rev-vdW-DF2 run on BaLi4P2 [Cmmm] finished: cell volume = 289.8 Å³, number of formula units Z = 2
LDA run on CuO [F-43m, cubic] finished: unit-cell volume = 85.32 Å³, number of formula units Z = 4, volume per atom = 10.66 Å³